crystal  space group  theory  remark  formation energy per atom [eV/atom]
monoclinic BrCl3KPdRb  No. 6  MS2  doubtful: it includes the strain energy of another functional's geometry  -1.46
Sc2In2C  R-3m  GGA-PBEsol  -  -0.48